Formula & Symmetry & Functional & Result \\
\hline
Rb2Ni(SO4)2·6H2O & P21/c & r2SCAN+U & site moments (Ni) 1.73 μB \\
ZrCo4Zn & F-43m & r2SCAN & site moments (Zr) -0.40 μB; site moments (Co) 1.68 μB; site moments (Zn) -0.04 μB \\